Simulation summary

1. Al1 Cr1 O3 (R-3): r²SCAN+U mean Bader effective charge QB of Al 2.59 e, mean Bader effective charge QB of Cr 1.87 e, mean Bader effective charge QB of O -1.49 e
2. Co1 Ga5 Sc3 (Amm2): r²SCAN mean Bader effective charge QB of Sc 1.48 e, mean Bader effective charge QB of Co -0.59 e, mean Bader effective charge QB of Ga -0.77 e